Crystal	Space group	Method	Remark	Magnetic moment per formula unit [μB]
Ruddlesden–Popper Sr3Ru2O7	I4/mmm, no. 139	DFT (PBEsol)	-	3.45
Rb2MnPdF6	Fm-3m	r2SCAN+U	-	7.0
Mn6AlGe	P-6m2	DFT (PBEsol)	not the ground state	7.63
orthorhombic Cs2Co4Se3S	Amm2, no. 38	DFT (PBEsol)	another spin order may be lower	3.39
orthorhombic VCr2O6	Cmmm, no. 65	DFT (r2SCAN)	another spin order may be lower	5.00
tetragonal Cr3Ru	P4/mmm, no. 123	DFT (r2SCAN)	doubtful	1.95
orthorhombic HoScHg	Pnma, no. 62	DFT (PBEsol)	4f moments left out	0.00
tetragonal CsCu4Se3	P4/mmm, no. 123	DFT (r2SCAN)	-	0.00
BaMnO2	P41212	DFT (r2SCAN)	-	0.00
tetragonal EuPd2Si2	I4/mmm, no. 139	r2SCAN+rVV10	in its own antiferromagnetic order	0.00
tetragonal Zr5NbFe4	P4/mmm, no. 123	DFT (r2SCAN)	-	0.00
tetragonal Sc5MgSi	P4/mmm, no. 123	DFT (r2SCAN)	the magnetic order is undecided	0.4